Compound & Space group & Method & Result \\
\hline
CaIrSn5 & P4/mmm & r2SCAN & mean imaginary part of the interband dielectric function from 800 to 2500 nm 47 \\
Mg3NiAg2 & P4/mmm & r2SCAN & elastic shear modulus 34.7 GPa; Young's modulus E 90.5 GPa; ν 0.30; ρ 5.79 g/cm³; bulk modulus 76.6 GPa; universal anisotropy factor A_U 2.3 \\